DFT results

crystal, space group, method, electron effective mass [m₀]
Tl₃NpSb₃Se₈, R-3m, r2SCAN+rVV10, 0.20
ordered Mg₀.₂₅Cd₀.₇₅Se₀.₅Te₀.₅, Amm2, r2SCAN+D4, 0.13
SiP, P-3m1, r2SCAN+rVV10, 0.39
K₄ZnU₃N₈, R-3m, r2SCAN, 2.50
Ga4P2AsSb, P-4m2, PBEsol, 0.05
gamma-GeTe, Pnma, r2SCAN+rVV10, 0.15
PdThTe₂, P3m1, r2SCAN+rVV10, 0.77
Na₆MgS₄, P6₃mc, r2SCAN, 0.32
Sr₂CdSnCl₈, P2/m, r2SCAN+rVV10, 1.10
C₂₆H₃₄Cl₄NOPPd, P1, r2SCAN+rVV10, 37.00
ordered Zn₀.₇₅Cd₀.₂₅S₀.₂₅Se₀.₅Te₀.₂₅, Cm, optB88-vdW, 0.09
CaPd₃F₉, Cc, r2SCAN, 6.30
Sr₂AsCl, R-3m, BEEF-vdW, 0.29
Na₃Mg₂SbO₆, C2/m, r2SCAN, 0.42
Pb₃In₂O₅Se, P4/mmm, EV93, 0.20
In2Ga3N5, I-4m2, PBEsol, 0.07